Calculated properties

Crystal & Case & Functional & S_298.15 [J/(mol K)] & lab value \\
\hline
2H-ZnSe & at 4 GPa & PET-OMAD-S (machine-learned potential) & 71.04 & ZnSe (cubic, F-43m) at ambient pressure: standard entropy 71.1 J/(mol K) (298 K) \\